Computed values

orthorhombic Ag6Au5In (space group Immm, no. 71)
functional: r2SCAN
g(E_F): 0.26 per eV per atom

CaAg2Au4Al (space group R-3m)
functional: r2SCAN
g(E_F): 0.22 per eV per atom

orthorhombic CaCu6Ni6 (space group Immm, no. 71)
functional: r2SCAN
g(E_F): 0.63 per eV per atom

orthorhombic NiSe4Ta2Te (space group Cmcm, no. 63)
functional: r²SCAN+rVV10
g(E_F): 0.23 per eV per atom